| Formula | Symmetry | Theory | Remark | Result |
|---|---|---|---|---|
| C$_{16}$H$_{15}$N$_3$ | P$\bar{1}$ | r²SCAN+D4 | - | net moment per formula unit 0.00 μB |
| YFe$_2$Ge$_2$ | I4/mmm | MGGAC | - | total spin moment 5.38 μB/formula unit |
| Ruddlesden–Popper Sr$_4$Ti$_3$O$_{10}$ | - | r²SCANh | - | net moment 0.00 μB/formula unit |
| GdNi4As12 | Im-3 | PBE+U | another spin order may be lower | total spin moment per formula unit 7.46 μB |
| CaMgGe$_2$ | Cmcm | r²SCAN | - | total magnetic moment 0.00 μB per formula unit |
| Ca$_4$Ga$_2$SnN$_6$ | C2/m | r²SCAN | - | magnetic moment 0.00 μB/formula unit |
| LiAgP2S6 | C2/m | r²SCAN+rVV10 | - | total magnetic moment per formula unit 0.00 μB |
| Fe$_2$RuIn$_3$ | P4/mmm | MGGAC | another spin order may be lower | magnetic moment 4.83 μB/formula unit |
| TiW | C2/m | r²SCAN | - | net moment 0.00 μB/formula unit |
| Ru$_3$Rh | Pmmn | r²SCAN | - | net magnetic moment 0.00 μB per formula unit |
| delafossite copper(I) ferrite | R$\bar{3}$m | r²SCAN+U | - | net magnetic moment per f.u. 0.00 Bohr magnetons |
| Zn$_2$AuGaO$_4$ | I$\bar{4}$2m | r²SCAN | - | magnetic moment 0.00 μB per formula unit |
| Fe$_2$OF$_3$ | Cmcm | PBE+U | not the ground state | magnetic moment per formula unit 9.0 μB |
| MgMn$_2$As$_2$ | P$\bar{3}$m1 | r²SCAN | - | total spin moment per formula unit 0.00 μB |
| LuTiSbO$_6$ | P312 | r²SCAN | - | magnetic moment 0.00 μB/formula unit |
| LuZrN$_2$ | P4/nmm | r²SCAN | - | magnetic moment per formula unit 0.00 μB |
| CaZn$_{11}$ | Pm$\bar{3}$m | r²SCAN | - | magnetic moment per formula unit 0.00 μB |
| Mn$_2$Fe$_2$PtNi$_3$ | C2/m | r²SCAN | - | net moment 0.00 μB/formula unit |
| Li2IrGa | F-43m | r²SCAN | - | magnetic moment per formula unit 0.00 μB |
| Na$_{24}$Er$_7$ScBr$_{48}$ | P$\bar{1}$ | r²SCAN+rVV10 | 4f moments left out | net moment per formula unit 0.00 μB |
| HfNb$_2$O$_5$ | I$\bar{4}$m2 | r²SCAN | - | total magnetic moment 0.00 μB/formula unit |
| AgAuAl$_2$Te$_4$ | I$\bar{4}$ | r²SCAN | - | total spin moment 0.00 μB per formula unit |
| ScNi$_3$ | P6$_3$/mmc | r²SCAN | - | net magnetic moment per f.u. 0.57 Bohr magnetons |
| Na$_3$CeAc$_2$Se$_6$ | C2/m | r²SCAN+rVV10 | - | total magnetic moment per formula unit 0.00 μB |
| CdCoRhO$_4$ | Pnma | PBE+U | - | net moment per formula unit 0.00 μB |
| La$_4$MnPdN$_4$ | Cmmm | r²SCAN-L | another spin order may be lower | magnetic moment 3.46 μB per formula unit |
| PrAuGa$_2$ | R$\bar{3}$m | r²SCAN | 4f moments left out | total magnetic moment 0.00 μB/formula unit |
| VPtTe4 | P2/m | rev-vdW-DF2 | other calculations of this phase find no net moment | total spin moment 1.57 μB per formula unit |
| TiTaO$_4$ | P2$_1$/c | r²SCAN | - | M$_{tot}$ 0.00 μB per formula unit |
| Ta$_5$SnSi$_2$ | I4/mcm | r²SCAN | - | total spin moment per formula unit 0.00 μB |
| Rb$_2$PtAu$_2$ | Immm | r²SCAN | - | net magnetic moment per f.u. 0.00 Bohr magnetons |
| LiOH·H$_2$O | Cm | r²SCAN+rVV10 | - | magnetic moment per formula unit 0.00 μB |